Calculated properties

When LaCoRhGe2 in I-4m2 is calculated with r²SCAN, the energy above hull (E_hull) is 13 meV/atom, the crystal binding energy relative to isolated atoms is 5.11 eV atom⁻¹, the total density of states (TDOS) at E_F is 0.57 per eV per atom, the bare electronic specific heat coefficient γ is 6.70 mJ/(mol K²) and the density is 8.13 g cm⁻³. When HfNi2Si2 in I4/mmm, No. 139 is calculated with r²SCAN, the energy above hull (E_hull) is 0.0 meV/atom, the crystal binding energy relative to isolated atoms is 5.78 eV atom⁻¹, the total density of states (TDOS) at E_F is 0.47 per eV per atom, the bare electronic specific heat coefficient γ is 5.50 mJ/(mol K²), the density is 8.76 g cm⁻³ and the DFT+SOC formation energy is -0.771 eV atom⁻¹. When Co2PdSc3 in P4/mmm, No. 123 is calculated with r²SCAN, the energy above hull (E_hull) is 0.0 meV/atom, the crystal binding energy relative to isolated atoms is 4.80 eV atom⁻¹, the total density of states (TDOS) at E_F is 0.35 per eV per atom, the bare electronic specific heat coefficient γ is 4.98 mJ/(mol K²) and the density is 6.09 g cm⁻³. We ran PBEsol+DMFT on CaLiNi2Zn2 in P-3m1, No. 164 and found that its Sommerfeld parameter γ is 7.422 mJ/(mol K²). We ran PBEsol+DMFT on CuRhTe4 in P2/m, No. 10 and found that its Sommerfeld parameter γ is 4.896 mJ/(mol K²). We ran PBEsol+DMFT on Co2GaGe in Fm-3m and found that its Sommerfeld parameter γ is 25.920 mJ/(mol K²). When Cd2O8RuU in Cmmm, No. 65 is calculated with r²SCAN, the energy above hull (E_hull) is 93 meV/atom, the crystal binding energy relative to isolated atoms is 4.84 eV atom⁻¹, the total density of states (TDOS) at E_F is 0.20 per eV per atom, the bare electronic specific heat coefficient γ is 5.5 mJ/(mol K²), the density is 7.20 g cm⁻³ and the DFT+SOC formation energy is -1.814 eV atom⁻¹. We ran r2SCAN+rVV10, quasi-harmonic to first order, at constant pressure, with the electrons' part, if any on Bi2Hf in Pnnm, No. 58 and found that its C_P (r²SCAN, T = 300 K) is 75.3 J/(mol K). We ran r2SCAN+rVV10 on CaSb3Ti in Pbcm, No. 57 and found that its energy above hull (E_hull) is 34 meV/atom, its crystal binding energy relative to isolated atoms is 3.78 eV atom⁻¹, its total density of states (TDOS) at E_F is 0.60 per eV per atom, its bare electronic specific heat coefficient γ is 7.05 mJ/(mol K²), its density is 5.85 g cm⁻³ and its DFT+SOC formation energy is -0.674 eV atom⁻¹. When Mg2N6SrZr3 in C2/m, No. 12 is calculated with r²SCAN, the average linear CTE at 300 K is 11.87 ×10⁻⁶ K⁻¹, the overall Grueneisen parameter (T = 300 K) is 2.376, the isobaric heat capacity at 300 K is 246.0 J/(mol K) and the entropy at 298.15 K is 244.1 J/(mol K). When V3Ru5CuGe in R3m (element: Ge) is calculated with a learned potential, harmonic, at constant volume, without any electrons' part, on a structure that the potential relaxed and DFT didn't, the lattice specific heat C_v at 298 K (harmonic phonons, ML potential) is 229 J/(mol K). When Ag3F6Zn in P2_1/c, No. 14 is calculated with r²SCAN, the heat capacity C_v at 50 K is 77 J/(mol K), the heat capacity C_v at 100 K is 147 J/(mol K), the heat capacity C_v at 200 K is 208 J/(mol K), the heat capacity C_v at 298 K is 228 J/(mol K), the heat capacity C_v at 600 K is 244 J/(mol K) and the heat capacity C_v at 1000 K is 247 J/(mol K). We ran r²SCAN on Al6Sc5Ti in Immm, No. 71 and found that its energy above hull (E_hull) is 43 meV/atom, its crystal binding energy relative to isolated atoms is 4.29 eV atom⁻¹, its total density of states (TDOS) at E_F is 0.44 per eV per atom, its bare electronic specific heat coefficient γ is 12.4 mJ/(mol K²) and its density is 3.23 g cm⁻³. When rock salt PY is calculated with r²SCAN, the average linear CTE at 300 K is 8.788 ×10⁻⁶ K⁻¹, the overall Grueneisen parameter (T = 300 K) is 1.444, the isobaric heat capacity at 300 K is 46.08 J/(mol K) and the entropy at 298.15 K is 55.54 J/(mol K). When TiMn6Si6 in P6/mmm is calculated with r²SCAN, the energy above hull (E_hull) is 36 meV/atom, the crystal binding energy relative to isolated atoms is 4.39 eV atom⁻¹, the total density of states (TDOS) at E_F is 0.30 per eV per atom, the bare electronic specific heat coefficient γ is 9.2 mJ/(mol K²) and the density is 5.51 g cm⁻³. When SeZn is calculated with r²SCAN, the phonon entropy at 50 K is 9.2 J/(mol K), the phonon entropy at 100 K is 26.2 J/(mol K), the phonon entropy at 200 K is 53.6 J/(mol K), the phonon entropy at 298 K is 72.0 J/(mol K), the phonon entropy at 600 K is 105.8 J/(mol K) and the phonon entropy at 1000 K is 131.2 J/(mol K). Experiment gives it a standard entropy of 16.8 cal/(mol K) (298 K). We ran r²SCAN on MnSi3V12 in Pmmm, No. 47 and found that its energy above hull (E_hull) is 7 meV/atom, its crystal binding energy relative to isolated atoms is 4.98 eV atom⁻¹, its total density of states (TDOS) at E_F is 0.86 per eV per atom, its bare electronic specific heat coefficient γ is 32.3 mJ/(mol K²) and its density is 6.10 g cm⁻³. When CoFe6Ge in P4/mmm, No. 123 is calculated with r²SCAN, the energy above hull (E_hull) is 31 meV/atom, the crystal binding energy relative to isolated atoms is 4.65 eV atom⁻¹, the total density of states (TDOS) at E_F is 0.56 per eV per atom, the bare electronic specific heat coefficient γ is 10.64 mJ/(mol K²) and the density is 8.14 g cm⁻³. When MoTa2W9 in P-3m1, No. 164 (biaxial ε_∥ = -1.6%, (11-20) plane) is calculated with PBEsol+DMFT, the Sommerfeld parameter γ is 9.89 mJ/(mol K²). When PRuSc in P-62m, No. 189 is calculated with r2SCAN, harmonic, the band-edge frequency ratio f_upper/f_lower of the first phononic bandgap calculated with r2SCAN (1 if no gap exists) is 1, the ZPVE (r²SCAN) is 44.1 meV/atom and the r²SCAN-calculated S_vib at 298 K is 77.1 J/(mol K). When NiTa8 in I4/mmm, No. 139 is calculated with r²SCAN, the energy above hull (E_hull) is 69 meV/atom, the crystal binding energy relative to isolated atoms is 7.61 eV atom⁻¹, the total density of states (TDOS) at E_F is 0.79 per eV per atom, the bare electronic specific heat coefficient γ is 16.74 mJ/(mol K²), the density is 16.14 g cm⁻³ and the DFT+SOC formation energy is -0.023 eV atom⁻¹. When amorphous Sb52Te48 is calculated with r2SCAN+rVV10 (remark: a learned potential made the glass), the vibrational entropy S_vib at 300 K is 6.04 k_B per atom and the zero-point vibrational energy (ZPVE) is 16.9 meV/atom. We ran PBEsol+DMFT on Hf7Rh6 in R-3m and found that its Sommerfeld parameter γ is 28.04 mJ/(mol K²). We ran PBEsol+DMFT on InTi4NiSe8 in F-43m (on the lattice of InCr4NiSe8) and found that its Sommerfeld parameter γ is 50.92 mJ/(mol K²).